Within DFT (r2SCAN), Hf6GeBi2 (#189) is found to have a resistivity times mean free path along worst axis of 45.6 ×10⁻¹⁶ Ω m².